DFT results

Formula, Symmetry, Theory, Unit cell volume [Å³], Number of formula units Z
hexagonal GaPt2U, "P6_3/mmc, No. 194", r²SCAN, 152.6, 2
Pt5PdZn4, P4/mmm, r²SCAN, 143.5, 1